Within DFT-r2SCAN, Sc₄PtPd₂Zn (R-3m) is found to have a volume of the unit cell (hexagonal axes, Z = 3) of 431.4 Å³.
Cs₂MgGeTe₄ (I-42m) was studied in PET-OMAD-S (machine-learned potential), where its volume of the unit cell equals 585.4 Å³, its number of atoms in the cell equals 16 and its volume per atom equals 36.59 Å³.